With r2SCAN meta-GGA, we obtain for Ni₅Y₂Ge₃ (Cmc2₁, no. 36) a states at the Fermi level per eV per atom of its element (Y 4d) of 0.67, a states at the Fermi level per eV per atom of its element (Ni 3d) of 0.75, a states at the Fermi level per eV per atom of its element (Ge 4s) of 0.033 and a states at the Fermi level per eV per atom of its element (Ge 4p) of 0.44.
With r2SCAN meta-GGA, we obtain for Al₁₂CuY₄ (Im3̄m, no. 229) a states at the Fermi level per eV per atom of its element (Y 4d) of 0.48, a states at the Fermi level per eV per atom of its element (Cu 3d) of 0.073 and a states at the Fermi level per eV per atom of its element (Al 3p) of 0.19.
Calculations on Al₅Ru₄Co (P4/mmm, no. 123) with r2SCAN meta-GGA yield a states at the Fermi level per eV per atom of its element (Co 3d) of 0.66, a states at the Fermi level per eV per atom of its element (Ru 4d) of 1.30 and a states at the Fermi level per eV per atom of its element (Al 3p) of 0.15.
Calculations on NaCrPu2N4 (Cmcm) with r2SCAN meta-GGA yield a states at the Fermi level per eV per atom of its element (Cr 3d) of 0.20, a states at the Fermi level per eV per atom of its element (Pu 6d) of 0.11, a states at the Fermi level per eV per atom of its element (Pu 5f) of 1.17 and a states at the Fermi level per eV per atom of its element (N 2p) of 0.064.
With r2SCAN meta-GGA, we obtain for Ti2V4Fe3C3 (C2/c) a states at the Fermi level per eV per atom of its element (Ti 3d) of 0.69, a states at the Fermi level per eV per atom of its element (V 3d) of 0.69, a states at the Fermi level per eV per atom of its element (Fe 3d) of 0.54 and a states at the Fermi level per eV per atom of its element (C 2p) of 0.071.
Calculations on TiHf₂Si₂ (P4/mbm, no. 127) with r2SCAN meta-GGA yield a states at the Fermi level per eV per atom of its element (Hf 5d) of 0.40, a states at the Fermi level per eV per atom of its element (Ti 3d) of 0.80 and a states at the Fermi level per eV per atom of its element (Si 3p) of 0.062.
With r2SCAN meta-GGA, we obtain for MgCa₄Sr₄ (I4/mmm, no. 139) a states at the Fermi level per eV per atom of its element (Sr 4d) of 1.21 and a states at the Fermi level per eV per atom of its element (Ca 3d) of 0.82.
Calculations on Sr3Ag9Al2 (Immm) with r2SCAN meta-GGA yield a states at the Fermi level per eV per atom of its element (Sr 4d) of 0.50, a states at the Fermi level per eV per atom of its element (Ag 4d) of 0.043 and a states at the Fermi level per eV per atom of its element (Al 3p) of 0.85.
Calculations on RhIr2InB (P4/mmm) with r2SCAN meta-GGA yield a states at the Fermi level per eV per atom of its element (Rh 4d) of 0.95, a states at the Fermi level per eV per atom of its element (Ir 5d) of 0.79, a states at the Fermi level per eV per atom of its element (In 5s) of 0.001, a states at the Fermi level per eV per atom of its element (In 5p) of 0.014 and a states at the Fermi level per eV per atom of its element (B 2p) of 0.019.
With r2SCAN meta-GGA, we obtain for GaZnMg (C2/m, no. 12) a states at the Fermi level per eV per atom of its element (Zn 3d) of 0.010, a states at the Fermi level per eV per atom of its element (Ga 4s) of 0.061 and a states at the Fermi level per eV per atom of its element (Ga 4p) of 0.41.
With r2SCAN meta-GGA, we obtain for SrPtSbO6 (P312) a states at the Fermi level per eV per atom of its element (Sr 4d) of 0.053, a states at the Fermi level per eV per atom of its element (Pt 5d) of 1.72, a states at the Fermi level per eV per atom of its element (Sb 5s) of 0.015, a states at the Fermi level per eV per atom of its element (Sb 5p) of 0.041 and a states at the Fermi level per eV per atom of its element (O 2p) of 0.52.
Calculations on Nb₃CuSe₆ (P6₃/mcm, no. 193) with r2SCAN meta-GGA yield a states at the Fermi level per eV per atom of its element (Cu 3d) of 0.51, a states at the Fermi level per eV per atom of its element (Nb 4d) of 1.45 and a states at the Fermi level per eV per atom of its element (Se 4p) of 0.23.
Calculations on Zn₃Rh₁₂Cr (P4/mmm, no. 123) with r2SCAN meta-GGA yield a states at the Fermi level per eV per atom of its element (Cr 3d) of 0.91, a states at the Fermi level per eV per atom of its element (Rh 4d) of 1.11 and a states at the Fermi level per eV per atom of its element (Zn 3d) of 0.026.
With r2SCAN meta-GGA, we obtain for In₃Ca₅ (P6̄2m, no. 189) a states at the Fermi level per eV per atom of its element (Ca 3d) of 0.17, a states at the Fermi level per eV per atom of its element (In 5s) of 0.029 and a states at the Fermi level per eV per atom of its element (In 5p) of 0.29.
With r2SCAN meta-GGA, we obtain for CrMnN₂ (I4̄2d, no. 122) a states at the Fermi level per eV per atom of its element (Mn 3d) of 0.12, a states at the Fermi level per eV per atom of its element (Cr 3d) of 0.24 and a states at the Fermi level per eV per atom of its element (N 2p) of 0.074.
Calculations on CaCu5P2 (Immm) with r2SCAN meta-GGA yield a states at the Fermi level per eV per atom of its element (Ca 3d) of 0.30, a states at the Fermi level per eV per atom of its element (Cu 3d) of 0.12 and a states at the Fermi level per eV per atom of its element (P 3p) of 0.36.
Calculations on Zn₁₁FeLa (C2/m, no. 12) with r2SCAN meta-GGA yield a states at the Fermi level per eV per atom of its element (La 5d) of 0.67, a states at the Fermi level per eV per atom of its element (La 4f) of 0.070, a states at the Fermi level per eV per atom of its element (Fe 3d) of 0.93 and a states at the Fermi level per eV per atom of its element (Zn 3d) of 0.007.
Calculations on AgSc₆Te₂ (Pnma, no. 62) with r2SCAN meta-GGA yield a states at the Fermi level per eV per atom of its element (Sc 3d) of 1.06, a states at the Fermi level per eV per atom of its element (Ag 4d) of 0.070, a states at the Fermi level per eV per atom of its element (Te 5s) of 0.008 and a states at the Fermi level per eV per atom of its element (Te 5p) of 0.043.
Calculations on CuNi₉Ge₂ (P4/mmm, no. 123) with r2SCAN meta-GGA yield a states at the Fermi level per eV per atom of its element (Ni 3d) of 0.86, a states at the Fermi level per eV per atom of its element (Cu 3d) of 0.37, a states at the Fermi level per eV per atom of its element (Ge 4s) of 0.094 and a states at the Fermi level per eV per atom of its element (Ge 4p) of 0.17.
With r2SCAN meta-GGA, we obtain for Al₂GaLa₆ (Immm, no. 71) a states at the Fermi level per eV per atom of its element (La 5d) of 1.09, a states at the Fermi level per eV per atom of its element (La 4f) of 0.11, a states at the Fermi level per eV per atom of its element (Ga 4s) of 0.044, a states at the Fermi level per eV per atom of its element (Ga 4p) of 0.55 and a states at the Fermi level per eV per atom of its element (Al 3p) of 0.73.
Calculations on Mg₂Ag₄F₉ (C2/c, no. 15) with r2SCAN meta-GGA yield a states at the Fermi level per eV per atom of its element (Ag 4d) of 1.14 and a states at the Fermi level per eV per atom of its element (F 2p) of 0.20.
With r2SCAN meta-GGA, we obtain for PtNi₄Fe (C2/m, no. 12) a states at the Fermi level per eV per atom of its element (Fe 3d) of 0.29, a states at the Fermi level per eV per atom of its element (Ni 3d) of 0.60 and a states at the Fermi level per eV per atom of its element (Pt 5d) of 0.29.
Calculations on InZnPd₆ (P4/mmm, no. 123) with r2SCAN meta-GGA yield a states at the Fermi level per eV per atom of its element (Pd 4d) of 0.94, a states at the Fermi level per eV per atom of its element (Zn 3d) of 0.019, a states at the Fermi level per eV per atom of its element (In 5s) of 0.22 and a states at the Fermi level per eV per atom of its element (In 5p) of 0.14.
Calculations on ScY₂ (R3m, no. 160) with r2SCAN meta-GGA yield a states at the Fermi level per eV per atom of its element (Y 4d) of 0.71 and a states at the Fermi level per eV per atom of its element (Sc 3d) of 0.74.